Calculated properties

crystal; space group; functional; remark; result
trigonal Al3InS4F4; P3m1; SevenNet-0+D3(BJ) (machine-learned potential); -; "unit cell volume 252.2 Å³; number of formula units Z 1"
monoclinic Sn4MgZnO6 (tin magnesium zinc oxide); Pm; r2SCAN; -; "unit cell volume (12 atoms) 228.7 Å³; volume per atom 19.06 Å³"
calcite-type gallium orthoborate; R-3c; r2SCAN; -; "unit cell volume (hexagonal axes) 257.1 Å³; number of formula units Z 6"
trigonal intermetallic TaMoFe4; P-3m1; PBEsol; doubtful; unit cell volume (Z = 2) 144.5 Å³
Sb; Pm-3m; MS2; -; unit cell volume (1 atom) 28.46 Å³
hexagonal AlVC2 (aluminum vanadium carbide); P63mc; PBEsol; -; unit cell volume (8 atoms) 92.18 Å³
tetragonal TaW8Re4Si26 (tantalum tungsten rhenium silicide); I4/m; r2SCAN; -; "unit cell volume 1041 Å³; number of atoms in the cell 78; volume per atom 13.35 Å³"
orthorhombic CaSc4O6 (calcium scandium oxide); Cmcm; r2SCAN; -; unit cell volume (Z = 4) 510.0 Å³
NbPt2Si3; Pmc21; PET-OMAD-S (machine-learned potential); -; "unit cell volume (12 atoms) 180.6 Å³; volume per atom 15.05 Å³"
trigonal Ti3B5O; P-3m1; r2SCAN; -; "unit cell volume 164.9 Å³; number of formula units Z 2; volume per atom 9.160 Å³"
In3ClBr2; P-6m2; PBEsol; -; "unit cell volume 195.2 Å³; number of formula units Z 1; volume per atom 32.53 Å³"
α-beryllium dibromide; -; r²SCAN+D4; -; "unit cell volume (12 atoms) 324.2 Å³; volume per atom 27.02 Å³"
tetragonal intermetallic LaRuGa; P4/nmm; r2SCAN; -; "unit cell volume 137.7 Å³; number of formula units Z 2; volume per atom 22.95 Å³"
orthorhombic intermetallic MgFeSn2; Cmcm; r2SCAN; -; unit cell volume (16 atoms) 321.3 Å³
Sc2AlN3; P-3m1; optB86b-vdW; -; unit cell volume (6 atoms) 62.14 Å³
trigonal K2ThF6 (potassium thorium fluoride); P-31m; PBE0; -; unit cell volume (9 atoms) 187.7 Å³
monoclinic Cs2KRbO4Cl2; Cm; HSEsol+SOC; -; "unit cell volume 548.8 Å³; number of formula units Z 2"
hexagonal Co2RhSb3 (cobalt rhodium antimonide); P63/mcm; r²SCAN+rVV10; -; unit cell volume (Z = 2) 208.2 Å³
ZrMoN; P4/nmm; r²SCAN+rVV10; -; unit cell volume (Z = 2) 80.22 Å³
TiCrC2; R-3m; r2SCAN; -; "unit cell volume (hexagonal axes) 113.3 Å³; number of atoms in the cell 12; volume per atom 9.440 Å³"
tetragonal intermetallic Cr2IrRh; P4/mmm; PBEsol; -; unit cell volume (4 atoms) 50.30 Å³
tetragonal Rb3TiCl2F4; P4/mmm; r²SCAN+U; -; "unit cell volume 224.4 Å³; number of formula units Z 1"
orthorhombic intermetallic Au6Ni5; Immm; MACE-MPA-0 (machine-learned potential); -; "unit cell volume 335.6 Å³; number of formula units Z 2"
cubic Ba2TiSnS6 (barium titanium tin sulfide); Fm-3m; r2SCAN; -; unit cell volume (Z = 4) 955.3 Å³